Crystal; Theory; Work of separation [J/m²]; Shortest distance across [Å]; Contact potential [eV]
Im-3m W(110) on P4/mmm MnIr(112); r²SCAN+rVV10; 4.77; 2.45; 0.754